Calculations on As2S2Te (R3m) with rev-vdW-DF2 yield a unit cell volume (hexagonal axes, Z = 3) of 341.0 Å³.
With DFT (PBEsol), we obtain for HfTiGe2 (R-3m) a cell volume (hexagonal axes) of 216.8 Å³ and a number of atoms in the cell of 12.
Calculations on Rb2LiPCl6 (Fm-3m) with r²SCAN+rVV10 yield a cell volume (40 atoms) of 969.6 Å³ and a volume per atom of 24.24 Å³.
With r2SCAN meta-GGA, we obtain for ZnPd2SiO5 (I4_1/a) a conventional cell volume (72 atoms) of 984.2 Å³.
Calculations on Sc2AsPO8 (I-4m2) with optB88-vdW yield a conventional cell volume (Z = 2) of 271.0 Å³.
With MS2, we obtain for CaHg2 (P6/mmm) a volume of the conventional unit cell (Z = 1) of 75.07 Å³.
Calculations on OsAl3 (P6_3/mmc) with r2SCAN meta-GGA yield a unit cell volume (8 atoms) of 123.2 Å³ and a volume per atom of 15.40 Å³.
With r2SCAN meta-GGA, we obtain for InAlN2 (Pmc2_1) a unit cell volume (8 atoms) of 102.1 Å³.
With SCAN+rVV10, we obtain for NaIn2I3 (Immm) a unit cell volume of 461.3 Å³, a number of atoms in the cell of 12 and a volume per atom of 38.44 Å³.
Calculations on trigonal Se (P3_121) with r²SCAN+D3(BJ) yield a unit cell volume of 81.35 Å³, a number of atoms in the cell of 3 and a volume per atom of 27.12 Å³.
With DFT (PBEsol), we obtain for La2PtAuAl6 (Cm) a unit-cell volume (20 atoms) of 404.8 Å³ and a volume per atom of 20.24 Å³.
Calculations on ScVO2(SeO3)2 (P2_1/c) with r2SCAN meta-GGA yield a volume of the conventional unit cell of 703.7 Å³ and a number of atoms in the cell of 48.